Formula & Symmetry & System & Theory & Result \\
\hline
Tl2Cd2Ba & No. 139 & element: Ba & PET-MAD, harmonic (on a structure that the potential relaxed and DFT didn't) & zero-point energy by a learned potential 12.4 meV per atom; vibrational entropy at 298 K by a learned potential 285.0 J/(mol K); harmonic heat capacity at 298 K by a learned potential 123.5 J/(mol K); mean frequency of Ba's vibrations by a learned potential 56 cm⁻¹; root-mean-square displacement of Ba along one axis at 298 K by a learned potential 0.161 Å \\
Mg3B5H21 & No. 9 & - & a learned potential, harmonic, on a structure that the potential relaxed and DFT didn't & zero-point energy by a learned potential 203.1 meV per atom; vibrational entropy at 298 K by a learned potential 299 J/(mol K) \\